First-principles data

r2SCAN run on CuZrF6 (space group P-1) finished: unit cell volume (8 atoms) = 111.9 Å³, volume per atom = 13.98 Å³
PBEsol run on IrFeBi2O8 (space group Cmmm) (remark: doubtful) finished: unit cell volume = 305.0 Å³, number of formula units Z = 2